Calculations on monoclinic AgMnSnTe3 (P21/m) with r2SCAN+rVV10 yield an E_above_hull of 87 meV atom⁻¹, a cohesive energy Ec of 3.18 eV/atom, a D(EF) of 0.25 per eV per atom, a bare electronic specific heat coefficient γ of 3.48 mJ/(mol K²), a ρ of 6.69 g/cm^3 and a formation enthalpy with spin-orbit coupling of -0.234 eV/atom.
With DFT (r2SCAN), we obtain for orthorhombic La2Pd6GaB (Pmmn) an E_above_hull of 68 meV atom⁻¹, a cohesive energy Ec of 4.91 eV/atom, a D(EF) of 0.42 per eV per atom, a bare electronic specific heat coefficient γ of 9.8 mJ/(mol K²) and a ρ of 8.99 g/cm^3.
With DFT (r2SCAN), we obtain for hexagonal MgHfIn (P63/mmc) an E_above_hull of 20 meV atom⁻¹, a cohesive energy Ec of 3.65 eV/atom, a D(EF) of 0.30 per eV per atom, a bare electronic specific heat coefficient γ of 2.16 mJ/(mol K²), a ρ of 8.35 g/cm^3 and a formation enthalpy with spin-orbit coupling of -0.166 eV/atom.
Calculations on triclinic NiMn3Am4O12 (P-1) with r2SCAN+U yield an E_above_hull of 34 meV atom⁻¹, a D(EF) of 0.02 per eV per atom, a bare electronic specific heat coefficient γ of 1.2 mJ/(mol K²), a ρ of 9.97 g/cm^3 and a formation enthalpy with spin-orbit coupling of -2.643 eV/atom.
With DFT (r2SCAN), we obtain for triclinic Ta3WMn8 (P1) an E_above_hull of 46 meV atom⁻¹, a cohesive energy Ec of 4.83 eV/atom, a D(EF) of 0.86 per eV per atom, a bare electronic specific heat coefficient γ of 24.5 mJ/(mol K²), a ρ of 11.62 g/cm^3 and a formation enthalpy with spin-orbit coupling of -0.027 eV/atom.
With DFT (r2SCAN), we obtain for Mg2Pt5Cu (I4/mmm) an E_above_hull of 0.0 meV atom⁻¹, a cohesive energy Ec of 5.07 eV/atom, a D(EF) of 0.56 per eV per atom, a bare electronic specific heat coefficient γ of 10.56 mJ/(mol K²), a ρ of 15.23 g/cm^3 and a formation enthalpy with spin-orbit coupling of -0.579 eV/atom.
Calculations on hexagonal Pt6Ge2Si (P-62m) with DFT (r2SCAN) yield an E_above_hull of 73 meV atom⁻¹, a cohesive energy Ec of 5.64 eV/atom, a D(EF) of 0.21 per eV per atom, a bare electronic specific heat coefficient γ of 4.41 mJ/(mol K²), a ρ of 16.4 g/cm^3 and a formation enthalpy with spin-orbit coupling of -0.421 eV/atom.
With DFT (r2SCAN), we obtain for triclinic AcAg2HgF8 (P-1) an E_above_hull of 79 meV atom⁻¹, a cohesive energy Ec of 3.78 eV/atom, a D(EF) of 0.65 per eV per atom, a bare electronic specific heat coefficient γ of 18.2 mJ/(mol K²), a ρ of 7.05 g/cm^3 and a formation enthalpy with spin-orbit coupling of -2.373 eV/atom.
Calculations on hexagonal Sc6RhSn2 (P-62m) with DFT (r2SCAN) yield an E_above_hull of 32 meV atom⁻¹, a cohesive energy Ec of 4.68 eV/atom, a D(EF) of 0.65 per eV per atom, a bare electronic specific heat coefficient γ of 13.77 mJ/(mol K²), a ρ of 5.02 g/cm^3 and a formation enthalpy with spin-orbit coupling of -0.669 eV/atom.
With DFT (r2SCAN), we obtain for tetragonal Zn2InGa2 (I4/mmm) an E_above_hull of 58 meV atom⁻¹, a cohesive energy Ec of 2.15 eV/atom, a D(EF) of 0.28 per eV per atom, a bare electronic specific heat coefficient γ of 3.35 mJ/(mol K²) and a ρ of 6.85 g/cm^3.
Calculations on tetragonal Sc2VPd9 (P4/mmm) with DFT (r2SCAN) yield an E_above_hull of 0.0 meV atom⁻¹, a cohesive energy Ec of 4.81 eV/atom, a D(EF) of 0.43 per eV per atom, a bare electronic specific heat coefficient γ of 12.0 mJ/(mol K²) and a ρ of 9.95 g/cm^3.
Calculations on rhombohedral Ba2Mg16Zn (R3m) with DFT (r2SCAN) yield an E_above_hull of 28 meV atom⁻¹, a cohesive energy Ec of 1.79 eV/atom, a D(EF) of 0.49 per eV per atom, a bare electronic specific heat coefficient γ of 22.0 mJ/(mol K²) and a ρ of 2.44 g/cm^3.
Calculations on Hf2VZn (P4/mmm) with DFT (r2SCAN) yield an E_above_hull of 0.0 meV atom⁻¹, a cohesive energy Ec of 4.88 eV/atom, a D(EF) of 0.36 per eV per atom, a bare electronic specific heat coefficient γ of 3.36 mJ/(mol K²), a ρ of 10.74 g/cm^3 and a formation enthalpy with spin-orbit coupling of -0.167 eV/atom.
Calculations on monoclinic Sc4CuGa (Cm) with DFT (r2SCAN) yield an E_above_hull of 65 meV atom⁻¹, a cohesive energy Ec of 4.12 eV/atom, a D(EF) of 0.51 per eV per atom, a bare electronic specific heat coefficient γ of 7.26 mJ/(mol K²) and a ρ of 4.18 g/cm^3.
With DFT (r2SCAN), we obtain for orthorhombic LaNiIn2 (Cmcm) an E_above_hull of 16 meV atom⁻¹, a cohesive energy Ec of 3.86 eV/atom, a D(EF) of 0.62 per eV per atom, a bare electronic specific heat coefficient γ of 5.88 mJ/(mol K²) and a ρ of 7.81 g/cm^3.
Calculations on tetragonal Ca2RuRhSi2 (P-4m2) with DFT (r2SCAN) yield an E_above_hull of 0.0 meV atom⁻¹, a cohesive energy Ec of 5.03 eV/atom, a D(EF) of 0.47 per eV per atom, a bare electronic specific heat coefficient γ of 6.60 mJ/(mol K²) and a ρ of 4.77 g/cm^3.